DFT results

1. MnAuTe$_4$ in C2/m: r2SCAN+rVV10 free-carrier plasma frequency 4.41 eV, v$_F$,rms 7.17 ×10⁵ m/s, ρ$_{0λ}$ product 19.5 ×10⁻¹⁶ Ω m², minimum plasma energy ħω_p 2.94 eV, Drude plasma energy (maximum over directions) 5.20 eV, best-axis ρλ 14.6 ×10⁻¹⁶ Ω m²
2. Au$_4$ZnIn in Imma: r²SCAN free-carrier plasma frequency 7.45 eV, v$_F$,rms 11.7 ×10⁵ m/s, ρ$_{0λ}$ product 10.7 ×10⁻¹⁶ Ω m², minimum plasma energy ħω_p 7.03 eV, Drude plasma energy (maximum over directions) 8.20 eV, best-axis ρλ 8.89 ×10⁻¹⁶ Ω m²
3. MgVPd4 in P4/mmm: r²SCAN free-carrier plasma frequency 4.64 eV, v$_F$,rms 4.01 ×10⁵ m/s, ρ$_{0λ}$ product 10.8 ×10⁻¹⁶ Ω m², minimum plasma energy ħω_p 2.67 eV, Drude plasma energy (maximum over directions) 5.37 eV, best-axis ρλ 8.26 ×10⁻¹⁶ Ω m²
4. VPd$_9$Al$_2$ in P4/mmm: r²SCAN free-carrier plasma frequency 2.85 eV, v$_F$,rms 2.80 ×10⁵ m/s, ρ$_{0λ}$ product 19.2 ×10⁻¹⁶ Ω m², minimum plasma energy ħω_p 2.05 eV, Drude plasma energy (maximum over directions) 3.18 eV, best-axis ρλ 16.1 ×10⁻¹⁶ Ω m²
5. SrPt2Si2 in P4/nmm: r²SCAN free-carrier plasma frequency 4.95 eV, v$_F$,rms 6.45 ×10⁵ m/s, ρ$_{0λ}$ product 13.2 ×10⁻¹⁶ Ω m², minimum plasma energy ħω_p 2.65 eV, Drude plasma energy (maximum over directions) 5.77 eV, best-axis ρλ 9.69 ×10⁻¹⁶ Ω m²
6. CrCoIr6 in P-6m2: r²SCAN free-carrier plasma frequency 5.70 eV, v$_F$,rms 4.73 ×10⁵ m/s, ρ$_{0λ}$ product 7.70 ×10⁻¹⁶ Ω m², minimum plasma energy ħω_p 5.61 eV, Drude plasma energy (maximum over directions) 5.88 eV, best-axis ρλ 6.85 ×10⁻¹⁶ Ω m²
7. Sc$_6$CoSn$_2$ in P$\bar{6}$2m: r²SCAN free-carrier plasma frequency 2.84 eV, v$_F$,rms 2.86 ×10⁵ m/s, ρ$_{0λ}$ product 20.3 ×10⁻¹⁶ Ω m², minimum plasma energy ħω_p 1.63 eV, Drude plasma energy (maximum over directions) 4.35 eV, best-axis ρλ 9.51 ×10⁻¹⁶ Ω m²
8. NiRh$_2$Sn$_6$ in P2$_1$/c: r²SCAN free-carrier plasma frequency 3.12 eV, v$_F$,rms 4.54 ×10⁵ m/s, ρ$_{0λ}$ product 25.0 ×10⁻¹⁶ Ω m², minimum plasma energy ħω_p 2.60 eV, Drude plasma energy (maximum over directions) 3.85 eV, best-axis ρλ 18.0 ×10⁻¹⁶ Ω m²
9. Y4Pd3Pt in Pmm2: r²SCAN free-carrier plasma frequency 4.41 eV, v$_F$,rms 5.16 ×10⁵ m/s, ρ$_{0λ}$ product 13.9 ×10⁻¹⁶ Ω m², minimum plasma energy ħω_p 3.06 eV, Drude plasma energy (maximum over directions) 5.28 eV, best-axis ρλ 9.85 ×10⁻¹⁶ Ω m²
10. Y$_2$CoIr$_4$Si$_3$ in P$\bar{4}$m2: r²SCAN free-carrier plasma frequency 3.07 eV, v$_F$,rms 3.62 ×10⁵ m/s, ρ$_{0λ}$ product 20.6 ×10⁻¹⁶ Ω m², minimum plasma energy ħω_p 2.15 eV, Drude plasma energy (maximum over directions) 3.44 eV, best-axis ρλ 16.8 ×10⁻¹⁶ Ω m²
11. Y3CAs in Cmcm: r²SCAN free-carrier plasma frequency 1.72 eV, v$_F$,rms 2.37 ×10⁵ m/s, ρ$_{0λ}$ product 43.9 ×10⁻¹⁶ Ω m², minimum plasma energy ħω_p 0.81 eV, Drude plasma energy (maximum over directions) 2.50 eV, best-axis ρλ 22.0 ×10⁻¹⁶ Ω m²